Calculated properties

r²SCAN predicts that La$_{2}$Ni$_{4}$GaP$_{3}$ [P$\bar{4}$m2] has an unscreened Drude ħω_p of 3.88 eV, a minimum unscreened plasma energy over polarizations of 2.92 eV, a lowest-energy plasmon of 15.90 eV, a solar absorptance of an opaque sample of 49 %, a visible light transmittance of a 10 nm film of 33 % and a width of the hyperbolic frequency range of 0.00 eV.
r²SCAN predicts that Y3Ag2Ga3 [Cmcm] has an unscreened Drude ħω_p of 3.08 eV, a minimum unscreened plasma energy over polarizations of 2.31 eV, a lowest-energy plasmon of 13.05 eV, a −ε′/ε″ (633 nm) of 0.25, a solar absorptance of an opaque sample of 44 % and a visible light transmittance of a 10 nm film of 37 %.
r²SCAN gives Pd5Sb2 [P63cm] an unscreened Drude ħω_p of 2.12 eV, a lowest-energy plasmon of 13.02 eV, a −ε′/ε″ (633 nm) of 0.33, a solar absorptance of an opaque sample of 39 %, a visible light transmittance of a 10 nm film of 30 % and a width of the hyperbolic frequency range of 0.00 eV.
r²SCAN predicts that HfZr$_{2}$Ni$_{4}$Ge$_{4}$ [Immm] has an unscreened Drude ħω_p of 2.15 eV, a minimum unscreened plasma energy over polarizations of 1.21 eV, a lowest-energy plasmon of 18.46 eV, a solar absorptance of an opaque sample of 48 %, a visible light transmittance of a 10 nm film of 23 % and a width of the hyperbolic frequency range of 0.00 eV.
r²SCAN predicts that HfTa2Si2 [P4/mbm] has an unscreened Drude ħω_p of 2.93 eV, a minimum unscreened plasma energy over polarizations of 2.71 eV, a lowest-energy plasmon of 20.42 eV, a solar absorptance of an opaque sample of 44 %, a visible light transmittance of a 10 nm film of 20 % and a width of the hyperbolic frequency range of 0.00 eV.
r²SCAN gives Pd$_{8}$Sn$_{2}$Bi [Immm] an unscreened Drude ħω_p of 4.20 eV, a minimum unscreened plasma energy over polarizations of 3.65 eV, a −ε′/ε″ (633 nm) of 0.43, a solar absorptance of an opaque sample of 36 %, a visible light transmittance of a 10 nm film of 27 % and a width of the hyperbolic frequency range of 0.00 eV.
r²SCAN predicts that Pt5Cu2In [Pbam] has an unscreened Drude ħω_p of 4.16 eV, a minimum unscreened plasma energy over polarizations of 3.92 eV, a lowest-energy plasmon of 22.49 eV, a −ε′/ε″ (633 nm) of 0.61, a solar absorptance of an opaque sample of 30 % and a visible light transmittance of a 10 nm film of 21 %.
r²SCAN predicts that LaMgAgIn [F$\bar{4}$3m] has an unscreened Drude ħω_p of 4.65 eV, a lowest-energy plasmon of 11.31 eV, an interband threshold energy E$_{ib}$ of 0.35 eV, a −ε′/ε″ (633 nm) of 0.34, a solar absorptance of an opaque sample of 41 % and a visible light transmittance of a 10 nm film of 25 %.